Simulation summary

r2SCAN+rVV10 predicts that Pd4Se(001) grown on tetrapalladium sulfide (001), coincidence cell 3 has a work of separation of 3.45 J/m², a shortest distance across of 2.64 Å and a contact potential of -0.0184 eV.
r2SCAN+rVV10 predicts that Al5C3N(0001) grown on titanium disulfide (0001) has a work of separation of 0.91 J/m², a shortest distance across of 2.52 Å and an interface dipole of -1.31 eV.
r2SCAN+rVV10 gives Fm-3m SnTe(100) on P42/mnm SnO2(100) a work of separation of 0.622 J/m², a shortest distance across of 2.13 Å and an interface dipole of -1.53 eV.
r2SCAN+rVV10 predicts that the titanium monosilicide (210)–nickel(001) interface (remark: this method failed its lab check) has a work of separation of 4.51 J/m², a work of adhesion (at most twice the metal's surface energy) of 4.51 J/m² and a contact angle of 57 degrees.
r2SCAN+rVV10 predicts that lanthanum tristannide (100) grown on tantalum nitride (10-11) [P-62m] has a work of separation of 2.13 J/m², a shortest distance across of 2.36 Å and a contact potential of -0.66 eV.
r2SCAN+rVV10 gives lithium nitride (10-10) grown on Nb2Se9(010) a work of separation of 1.43 J/m², a shortest distance across of 1.92 Å and an interface dipole of -2.89 eV.
r2SCAN+rVV10 predicts that the yttrium orthoaluminate (001)–titanium nitride (001) interface (remark: this method failed a lab check: a work of adhesion's change between two substrates) has a work of separation of 1.50 J/m², a work of adhesion (at most twice the metal's surface energy) of 1.50 J/m² and a contact angle of 99 degrees.
r2SCAN+rVV10 gives CaCd2Sb2(0001) grown on Te3SeO8(001) a work of separation of 0.29 J/m², a shortest distance across of 2.47 Å and an interface dipole of 0.60 eV.
r2SCAN+rVV10 gives platinum(111) grown on titanium disulfide (0001) (remark: this method failed a lab check: work of separation) a work of separation of 1.55 J/m².
r2SCAN+rVV10 predicts that molybdenum diselenide (0001) grown on ScAl3N4(010) [wurtzite (11-20)] has a work of separation of 0.43 J/m², a shortest distance across of 3.01 Å and an interface dipole of 0.16 eV.
r2SCAN+rVV10 predicts that beryllium oxide (10-10) grown on barium carbonate (100), coincidence cell 2 has a work of separation of 1.21 J/m², a shortest distance across of 1.68 Å and an interface dipole of 0.677 eV.
r2SCAN+rVV10 predicts that P-4m2 InGaAs2(100) [zincblende (110)] on P-3m1 ZrSe2(0001) has a work of separation of 0.249 J/m², a shortest distance across of 3.18 Å and an interface dipole of -0.357 eV.
r2SCAN+rVV10 predicts that hexagonal gallium nitride (11-20) grown on gallium phosphide (100) has a work of separation of 1.76 J/m², a shortest distance across of 1.93 Å and an interface dipole of 0.496 eV.
r2SCAN+rVV10 gives tellurium dioxide (101) grown on Ba5Ta4O15(0001) a work of separation of 0.58 J/m², a shortest distance across of 1.95 Å and an interface dipole of 0.82 eV.
r2SCAN+rVV10 gives zinc tin antimonide (110) grown on TaRuSb(110) a work of separation of 2.27 J/m², a shortest distance across of 2.63 Å and an interface dipole of -0.08 eV.
r2SCAN+rVV10 predicts that protactinium(101) grown on tetragonal yttrium disilicide (101) has a work of separation of 3.41 J/m², a shortest distance across of 2.86 Å and a contact potential of -1.17 eV.
r2SCAN+rVV10 gives niobium-germanium(111) grown on hafnium diselenide (0001) (remark: this method failed a lab check: work of separation) a work of separation of 1.60 J/m².
r2SCAN+rVV10 gives Pnma P2O5(100) on R3m BaTiO3(11-20) a work of separation of 1.30 J/m², a shortest distance across of 1.50 Å and an interface dipole of 1.71 eV.
r2SCAN+rVV10 gives platinum diselenide (0001) grown on palladium silicide (0001) a work of separation of 1.32 J/m², a shortest distance across of 2.50 Å and a contact potential of 0.40 eV.
r2SCAN+rVV10 predicts that indium(001) grown on tetrapalladium sulfide (001) has a work of separation of 3.12 J/m², a shortest distance across of 2.55 Å and a contact potential of -0.82 eV.
r2SCAN+rVV10 predicts that thulium(10-11) grown on calcium fluoride (111) (remark: this method failed a lab check: work of separation) has a work of separation of 0.894 J/m².
r2SCAN+rVV10 predicts that R-3m KLaTe2(0001) on P63/mmc MoTe2(0001) has a work of separation of 0.221 J/m², a shortest distance across of 3.45 Å and an interface dipole of -1.44 eV.
r2SCAN+rVV10 predicts that titanium(10-10) grown on sodium iodide (100) (remark: this method failed a lab check: work of separation) has a work of separation of 0.893 J/m².
r2SCAN+rVV10 predicts that trinickel diselenide (10-11) grown on arsenic triselenide (010) (remark: this method failed a lab check: work of separation) has a work of separation of 0.54 J/m².